r2SCAN and r2SCAN+rVV10 gives HfTi2S6 (space group P-31m) an electronic dielectric constant of 12.1, an ionic contribution to the dielectric constant of 55.3, a n of 3.48, a Δn of 1.234, a normal-incidence reflectivity from ε_∞ of 0.306 and an electronic polarisability of 34.4 Å³ per formula unit.
DFT-r2SCAN predicts that HfNb(PO4)3 (space group R3c) has an electronic dielectric constant of 3.09, an ionic contribution to the dielectric constant of 7.15, a n of 1.76, a Δn of 0.033, a normal-incidence reflectivity from ε_∞ of 0.075 and an electronic polarisability of 24.6 Å³ per formula unit.